{"compound": "Hf2Se3S", "space_group": "Pmn21", "method": "r²SCAN+rVV10", "remark": "without LO-TO splitting", "top zone-centre optical mode [1/cm]": 300}
{"compound": "ZnHg₂Cd₃Te₆", "space_group": "P3m1, No. 156", "method": "Stillinger-Weber (force field)", "remark": "without LO-TO splitting", "top zone-centre optical mode [1/cm]": 260}
{"compound": "AgYCaTe₃", "space_group": "Cmcm, No. 63", "method": "PET-OMAD-S+D3(BJ) (machine-learned potential)", "remark": "without LO-TO splitting", "top zone-centre optical mode [1/cm]": 186}
{"compound": "InMg₃N", "space_group": "Pm3̄m, No. 221", "method": "r2SCAN", "remark": "without LO-TO splitting", "top zone-centre optical mode [1/cm]": 438}
{"compound": "Sr₄PBiSe", "space_group": "I4mm, No. 107", "method": "MACE-MPA-0+D3(BJ) (machine-learned potential)", "remark": "without LO-TO splitting", "top zone-centre optical mode [1/cm]": 268}
{"compound": "TaAg2Cu3", "space_group": "P4mm", "system": "at 4 GPa", "method": "r2SCAN", "remark": "without LO-TO splitting", "top zone-centre optical mode [1/cm]": 233}
{"compound": "ZrTi2Ni9", "space_group": "R-3m", "method": "r2SCAN", "remark": "without LO-TO splitting", "top zone-centre optical mode [1/cm]": 292}
{"compound": "Tl2GeClBr3", "space_group": "Immm", "method": "PBEsol", "remark": "without LO-TO splitting", "top zone-centre optical mode [1/cm]": 129}
{"compound": "Sr₂AsCl", "space_group": "R3̄m, No. 166", "system": "+3% biaxial strain in the (0001) plane", "method": "LDA", "remark": "without LO-TO splitting", "top zone-centre optical mode [1/cm]": 157}
{"compound": "AlIn₄As₂Sb₃", "space_group": "Imm2, No. 44", "method": "PBEsol", "remark": "without LO-TO splitting", "top zone-centre optical mode [1/cm]": 311}
{"compound": "ZnHgCd₂S₄", "space_group": "P3m1, No. 156", "method": "AM05", "remark": "without LO-TO splitting", "top zone-centre optical mode [1/cm]": 319}
{"compound": "CoHfAs", "space_group": "F4̄3m, No. 216", "method": "r2SCAN", "remark": "without LO-TO splitting", "top zone-centre optical mode [1/cm]": 248}